compound	symmetry	system	functional	remark	result
Cl4FTa	I-4	-	r²SCAN+rVV10 shifted to the HSE06 gap	-	direct absorption onset at α = 1 μm⁻¹ 4.37 eV; calculated absorption edge offset above Eg 0.04 eV; direct absorption onset at α = 10 μm⁻¹ 4.53 eV; α_dir(589 nm) 0.00 per μm; ideal PCE at 0.5 μm absorber thickness (direct transitions only) 0.0 %
BiNi2V	P6_3/mmc	double counting: fixed, bands: r2scan, kelvin: 600	r²SCAN+DMFT at 600 K with a fixed double counting, paramagnetic	-	Eg (DMFT, paramagnetic) 0.0 eV
CrO6Rh2	P-31m	-	r2SCAN	-	nearest-neighbour Cr–O distance 1.93 angstrom; nearest-neighbour Rh–O distance 1.97 angstrom
MnSbTe4	C2/m	-	r²SCAN+rVV10	-	total DOS at the Fermi energy calculated with SOC 0.48 per eV per atom
Ce2Ir3PdSi4	P-4m2	at 7.5 GPa	r2SCAN	doubtful	mean atomic volume 16.6 A^3/atom
LiO2Yb	I4_1/amd	-	mBJ	4f levels left out	calculated VBM–CBM gap 6.93 eV
EuPd3S4	Pm-3n	-	r2SCAN	-	N_5d(EF) of Eu in states/(eV·Eu atom) 0.039; N_4f(EF) of Eu in states/(eV·Eu atom) 3.04; N_4d(EF) of Pd in states/(eV·Pd atom) 0.26; N_3p(EF) of S in states/(eV·S atom) 0.25
Ta3V2Si3B	P63/mcm	dilute Cu solute	r2SCAN	-	enthalpy of dissolution per Cu atom 0.58 eV; solution energy of Cu at the solubility limit 0.60 eV; relaxation volume of the Cu solute 0.2 Å³; solution enthalpy difference (at saturation minus from the element) 0.02 eV